{"formula": "AgGa0.25In0.75Se2", "sg": "No. 122", "case": "statistically disordered mixed crystal", "xc": "HSE06", "bandgap calculated with spin–orbit coupling (SOC) [eV]": 0.99, "calculated bowing constant of the band gap [eV]": 0.13}